At the PET-OMat-S (machine-learned potential) level, Al5MoNbTi (P4/mmm) shows an elastic constant C44 of 75.47 GPa and a Poisson's ratio (Hill average) of 0.295. At the MACE-MPA-0 (machine-learned potential) level, Al2BaIn6 (P4/mmm) (remark: doubtful: it relaxed to a cell whose proportions differ from the given one's by over 8%) shows an elastic constant C44 of 1.29 GPa, a highest zone-centre vibration of the computed cell of 277.3 cm⁻¹ and a Poisson's ratio (Hill average) of 0.438. At the DFT (PBEsol) level, Cl6NbRb (R-3) shows an elastic constant C44 of 6.10 GPa, a Poisson's ratio (Hill average) of 0.280, a longitudinal speed of sound in a polycrystal of 2.375 km/s, a transverse speed of sound in a polycrystal of 1.312 km/s and an elastic Debye temperature of 144.3 K. At the DFT (PBEsol) level, AgCuTl2Te4 (I-4) shows an elastic constant C44 of 19.81 GPa, a Poisson's ratio (Hill average) of 0.351, a longitudinal speed of sound in a polycrystal of 2.977 km/s, a transverse speed of sound in a polycrystal of 1.426 km/s and an elastic Debye temperature of 149.8 K. At the MACE-MPA-0 (machine-learned potential) level, VRh2 (I4/mmm) (on the lattice of CrRh2) shows an elastic constant C44 of 120.8 GPa, a Poisson's ratio (Hill average) of 0.313, a longitudinal speed of sound in a polycrystal of 6.096 km/s, a transverse speed of sound in a polycrystal of 3.178 km/s and an elastic Debye temperature of 443.9 K. According to PET-OMat-S (machine-learned potential), CaSc4Zn5 (P4/mmm) has an elastic constant C44 of 50.82 GPa, a Poisson's ratio (Hill average) of 0.257, a longitudinal speed of sound in a polycrystal of 4.930 km/s, a transverse speed of sound in a polycrystal of 2.821 km/s and an elastic Debye temperature of 344.4 K. According to SevenNet-l3i5 (machine-learned potential), RhSr2Zn (R3m) has an elastic constant C44 of 2.60 GPa, a Poisson's ratio (Hill average) of 0.323, a longitudinal speed of sound in a polycrystal of 2.494 km/s, a transverse speed of sound in a polycrystal of 1.275 km/s and an elastic Debye temperature of 131.1 K. According to PET-OMat-S (machine-learned potential), Mn5Mo3 (P4/mmm) has an elastic constant C44 of 60.11 GPa, a Poisson's ratio (Hill average) of 0.342, a longitudinal speed of sound in a polycrystal of 5.236 km/s, a transverse speed of sound in a polycrystal of 2.565 km/s and an elastic Debye temperature of 364.3 K.